Simulation summary

In the lab, ZnInGaO4 (amorphous) shows an electron mobility of 2.5 cm²/(V s) (Hall mobility, low-quality film (low laser fluence), as deposited, 3-5e19 carriers per cm3). When orthorhombic ZnInGaO4 (Imma, no. 74) (temperature: 300, bands: hse06, carriers: electrons, doping: 19) is calculated with AMSET (r2SCAN's bands fitted to HSE06's, with spin-orbit coupling), the mobility of electrons at 300 K by AMSET is 264 cm²/(V s), the mobility of electrons at 300 K by AMSET along the second-best axis is 251 cm²/(V s), the share of polar phonons in the pure crystal's scattering of electrons at 300 K is 97 %, the rate at which polar phonons scatter electrons in the pure crystal at 300 K is 25.2 per ps, the mobility with 10¹⁹ electrons per cm³ at 300 K by AMSET is 173 cm²/(V s) and the conductivity with 10¹⁹ electrons per cm³ at 300 K by AMSET is 277 S/cm.
When triclinic AuTa2F12 (P-1, no. 2) is calculated with r2SCAN+rVV10, the elastic constant (C24) is 3.2 GPa, the elastic constant (C25) is -2.2 GPa, the elastic constant (C26) is -2.2 GPa, the elastic constant (C34) is 2.8 GPa, the elastic constant (C35) is -1.5 GPa and the elastic constant (C36) is -3.9 GPa.
We ran r2SCAN+rVV10 on La8As4PSe3 (R-3m) and found that its states at the Fermi level is 0.35 per eV per atom.
We ran r²SCAN on orthorhombic Mg5Au6Sn (Cmmm, no. 65) and found that its mean Bader charge (Mg) is 1.63 e, its mean Bader charge (Au) is -1.43 e and its mean Bader charge (Sn) is 0.41 e.